DFT results

## Sr2GaSi2 (C2/m)
r2SCAN results
EFG V_zz (Ga): 2.99 ×10²¹ V/m²
η_Q(Ga): 0.59
absolute value of the nuclear quadrupole coupling constant of gallium: 12.4 MHz
max. NQR freq. (Ga): 6.54 MHz